Compound  Space group  Case  Method  Result
FeNiSn4  P4/mcc  -  DFT-r2SCAN  worst-axis resistivity scaling figure of merit ρ_0 × λ 18.5 ×10⁻¹⁶ Ω m²; spin polarisation of the current 67 %
ZnSiN2  P-42c  Cl interstitial  the study of a defect (r2SCAN, against HSE06's band edges)  energy of formation of the defect with the Fermi energy at the gap centre, in the growth limit that favours it 8.85 eV; E_f(Cl_i) at E_F = E_VBM + E_g/2 with μ_Cl at its elemental value 6.78 eV